Compound & Symmetry & Method & Result \\
\hline
TlLuTe$_2$ & R-3m & r²SCAN+rVV10 & cell volume V (hexagonal axes) 395.5 Å³; number of atoms in the cell 12 \\
ZrTaNb$_2$N$_4$ & P4mm & DFT-PBEsol & cell volume V (Z = 1) 86.40 Å³ \\